First-principles data

We ran r2SCAN meta-GGA on Y₃Cu₄Ge₂Si₂ (Immm) and found that its C_abs/V of a small sphere in water (400–700 nm) is 12 μm²/μm³ and its C_abs/V of a small sphere in water (700–1350 nm) is 4.9 μm²/μm³.

When SrMg₂GaGe (I4mm) is calculated with r2SCAN meta-GGA, the C_abs/V of a small sphere in water (400–700 nm) is 17 μm²/μm³ and the C_abs/V of a small sphere in water (700–1350 nm) is 6.9 μm²/μm³.

We ran r2SCAN+rVV10 on Au₂Se (P4/nmm) and found that its C_abs/V of a small sphere in water (400–700 nm) is 8.0 μm²/μm³ and its C_abs/V of a small sphere in water (700–1350 nm) is 2.6 μm²/μm³.

We ran r2SCAN meta-GGA on ordered Mg₀.₅Zn₀.₅Au (Fm3̄m) and found that its C_abs/V of a small sphere in water (400–700 nm) is 9.0 μm²/μm³ and its C_abs/V of a small sphere in water (700–1350 nm) is 2.4 μm²/μm³.

When Sc₅Zn₄Al (P4/mmm) is calculated with r2SCAN meta-GGA, the C_abs/V of a small sphere in water (400–700 nm) is 17 μm²/μm³ and the C_abs/V of a small sphere in water (700–1350 nm) is 4.8 μm²/μm³.

When MgPt3Si (Cm) is calculated with r2SCAN meta-GGA, the C_abs/V of a small sphere in water (400–700 nm) is 18 μm²/μm³ and the C_abs/V of a small sphere in water (700–1350 nm) is 4.3 μm²/μm³.

We ran r2SCAN meta-GGA on Zr₄RhPt (I422) and found that its C_abs/V of a small sphere in water (400–700 nm) is 14 μm²/μm³ and its C_abs/V of a small sphere in water (700–1350 nm) is 4.4 μm²/μm³.

We ran r2SCAN meta-GGA on Sc₄Pd₂AuGa (R3̄m) and found that its C_abs/V of a small sphere in water (400–700 nm) is 24 μm²/μm³ and its C_abs/V of a small sphere in water (700–1350 nm) is 9.6 μm²/μm³.

When IrP₄ (P2₁/c) is calculated with r2SCAN meta-GGA, the C_abs/V of a small sphere in water (400–700 nm) is 6.5 μm²/μm³ and the C_abs/V of a small sphere in water (700–1350 nm) is 6.9 μm²/μm³.

We ran r2SCAN meta-GGA on MgCuIn₄ (I4/mcm) and found that its C_abs/V of a small sphere in water (400–700 nm) is 6.2 μm²/μm³ and its C_abs/V of a small sphere in water (700–1350 nm) is 1.8 μm²/μm³.

We ran r2SCAN meta-GGA on Ca₂Ni₄AlSi₃ (P4̄m2) and found that its C_abs/V of a small sphere in water (400–700 nm) is 27 μm²/μm³ and its C_abs/V of a small sphere in water (700–1350 nm) is 5.7 μm²/μm³.

When Pd₅PbP (P4/mmm) is calculated with r2SCAN meta-GGA, the C_abs/V of a small sphere in water (400–700 nm) is 16 μm²/μm³ and the C_abs/V of a small sphere in water (700–1350 nm) is 4.2 μm²/μm³.